Computed values

| compound | space group | theory | permittivity at 633 nm (ε1) | permittivity at 633 nm (ε2) |
|---|---|---|---|---|
| Al₃Ni₂Tm | P6/mmm | DFT-r2SCAN | -0.43 | 12 |
| BaCu4Si2 | I4/mcm | DFT-r2SCAN | 4.3 | 9.2 |
| TbGa2 | P6/mmm | DFT-r2SCAN | 5.4 | 11 |
| Au₂Sr₂Ba | P4/mbm | DFT-r2SCAN | -7.4 | 9.3 |
| Nb6InAl | Pm-3 | DFT-r2SCAN | -2.9 | 26 |
| EuYRh2B2N2 | P4mm | DFT-r2SCAN | 4.5 | 11 |
| Sn₂La₅P₂ | Cmce | r²SCAN+rVV10 | 5.4 | 13 |
| tetragonal Heusler MnRh₂Sb | - | DFT-r2SCAN | 4.6 | 16 |